Computed values

SrNi3Sn2 [P63/mmc]; r²SCAN; energy above the hull (EAH): 47 meV/atom; cohesive energy E_c: 4.02 eV/atom; DOS at the Fermi level: 0.48 per eV per atom; band value of the electronic specific heat coefficient: 6.78 mJ/(mol K²); crystal density: 7.11 g/cm3; ΔH_f (incl. SOC): -0.308 eV/atom
ordered SrAg2Sb1.5As0.5 [P-4m2]; r²SCAN+rVV10; energy above the hull (EAH): 54 meV/atom; cohesive energy E_c: 3.29 eV/atom; DOS at the Fermi level: 0.30 per eV per atom; band value of the electronic specific heat coefficient: 3.55 mJ/(mol K²); crystal density: 7.02 g/cm3; ΔH_f (incl. SOC): -0.484 eV/atom
La5Zn5Ga2 [C2/m]; r²SCAN; energy above the hull (EAH): 94 meV/atom; cohesive energy E_c: 3.12 eV/atom; DOS at the Fermi level: 0.84 per eV per atom; band value of the electronic specific heat coefficient: 23.8 mJ/(mol K²); crystal density: 6.28 g/cm3
ScRu2Ga2 [P4/mbm]; r²SCAN; energy above the hull (EAH): 18 meV/atom; cohesive energy E_c: 4.99 eV/atom; DOS at the Fermi level: 0.33 per eV per atom; band value of the electronic specific heat coefficient: 3.90 mJ/(mol K²); crystal density: 8.49 g/cm3